First-principles data

orthorhombic AgC₂N₃ (Pnma) by r²SCAN+rVV10 → formation energy 0.40 eV per atom
trigonal Gd₂PIBr (P3m1) by r²SCAN+rVV10 → states at Fermi level with spin-orbit coupling 0.27 per eV per atom
tetragonal GaMg₂CuS₄ (I-42m), gallium vacancy defect, Δμ at the growth limit of lowest defect ΔH_f by r²SCAN with HSE06 band edges → formation energy with Fermi level at valence band top (charge -3) 7.84 eV
simple cubic Bi by r²SCAN+rVV10 → unscreened plasma energy of free electrons 11.55 eV, lowest plasmon 5.26 eV, plasmonic quality −ε1/ε2 at 633 nm 17, sunlight absorbed by an opaque piece 2 %, daylight through a 10 nm film 28 %, mean interband ε2 from 800 to 2500 nm 2.8
FeSc2TiO6 (P1) by r²SCAN+U (remark: Some of its fitted couplings may be false, so none of these values can be relied on) → mean spins with what they induce (Fe) 4 μB
FeRh4AuGa2 (P4/mmm) by HSE06 hybrid DFT → density of states within about 0.2 eV of the Fermi level 0.363 states/eV per atom, spin polarisation near the Fermi level -20.70 %, largest spin moment on one atom 3.639 μB
NaAgZnSnS4 (I-4) by r2SCAN meta-GGA → electron effective mass 0.23 electron masses
tetragonal FeSrSi₄O₁₀ (P4/ncc) by r²SCAN+U → mean Bader charge (Sr) 1.69 e, mean Bader charge (Fe) 1.47 e, mean Bader charge (Si) 3.35 e, mean Bader charge (O) -1.66 e